Simulation summary

* LuAuF6 [R-3]: SevenNet-l3i5 (machine-learned potential) (remark: doubtful: it relaxed to a cell whose proportions differ from the given one's by over 8%) volume of the unit cell (hexagonal axes) 374.5 Å³, number of atoms in the cell 24
* BiCuRb$_2$Cl$_6$ [P4/mmm, #123]: PET-MAD-S 1.6 (machine-learned potential) volume of the unit cell (Z = 1) 292.6 Å³
* CuK$_2$CsS$_2$ [Pnnm, #58]: r2SCAN+rVV10 volume of the unit cell 363.1 Å³, number of atoms in the cell 12
* BiTaK$_2$O$_6$ [P4/mmm, #123]: r2SCAN meta-GGA volume of the unit cell (Z = 1) 136.4 Å³